1. GaAs(100) [F4̄3m]/AlGaAs₂(001) [P4̄m2] [zincblende (100)] interface, lattice match 4: r2SCAN+rVV10 with HSE06 band edges (remark: not checked against measurements) band offset VBM(GaAs) − VBM(AlGaAs₂) 0.27 eV, band offset CBM(GaAs) − CBM(AlGaAs₂) -0.17 eV; vs measured: the interface of GaAs with Ga0.5Al0.5As: valence band offset 210 meV (GaAs's edge is the higher, deduced from modulation-doped p-channel heterojunction)
2. monoclinic Au₂InAlS₂Se₂ (C2), -2% equibiaxial strain in (010): DFT-PBEsol orientationally averaged electronic relative permittivity εr,∞ 8.581, orientationally averaged refractive index in the long-wavelength limit 2.929
3. InGaAs₂(100) [P4̄m2] [zincblende (110)]/LiZnN(110) [F4̄3m] interface: r2SCAN+rVV10 with HSE06 band edges band offset VBM(InGaAs₂) − VBM(LiZnN) 0.596 eV, band offset CBM(InGaAs₂) − CBM(LiZnN) -0.744 eV
4. Nb₃Te₄(101̄0) [P6₃/m]/AgInS₂(101) [I4̄2d]: r2SCAN+rVV10 with HSE06 band edges (remark: this method failed a lab check: a barrier's change between two metals on one substrate) n-SBH 0.570 eV, p-SBH 0.883 eV
5. orthorhombic La₅YAl₆ (Immm): DFT (r2SCAN) shortest Y–Al bond length 3.12 angstrom, shortest La–Al bond length 3.21 angstrom
6. (110)-oriented monoclinic Al₂Si₂O₇ surface (C2/m): DFT (r2SCAN) E_vac − E_VBM 8.2 eV
7. hexagonal La₃Rh₂AgIn₃ (P6̄2m): DFT (r2SCAN) interband part of Im ε(ω) at a photon energy of 0.5 eV 60, interband part of Im ε(ω) at a photon energy of 0.75 eV 37, interband part of Im ε(ω) at a photon energy of 1 eV 27, interband part of Im ε(ω) at a photon energy of 1.25 eV 25, interband part of Im ε(ω) at a photon energy of 1.5 eV 28, interband part of Im ε(ω) at a photon energy of 2 eV 20
8. monoclinic Cr₂F₅ (dichromium pentafluoride) (C2/c): hybrid DFT (HSE06) calculated bandgap energy 2.6 eV
9. tetragonal Mn₄Fe₃Ni (P4̄m2): MEAM (force field) Voigt–Reuss–Hill shear modulus 47.95 GPa, E_Hill 130.2 GPa, C11 189.8 GPa, C12 137.0 GPa, C13 131.5 GPa, C33 189.4 GPa
10. orthorhombic BaPd₂In₅ (Immm): DFT (r2SCAN) plasma frequency ωp 4.53 eV, vF,rms 8.09 ×10⁵ m/s, ρ0λ product 20.8 ×10⁻¹⁶ Ω m², minimum unscreened plasma frequency 3.86 eV, largest intraband plasma frequency 5.14 eV, resistivity–mean free path product along the best axis 16.5 ×10⁻¹⁶ Ω m²
11. tetragonal CaScCu₂ (P4/mmm): DFT (r2SCAN) ε′(633 nm) -4.2, ε″(633 nm) 11
12. monoclinic InGa₂BSb₄ (Pm), +3% equibiaxial strain in (001): r2SCAN+D4 (remark: doubtful: the average over energy may be far from the value at the Fermi level itself, and can even change the other way) density of states within about 0.2 eV of the Fermi energy 0.057 states/eV per atom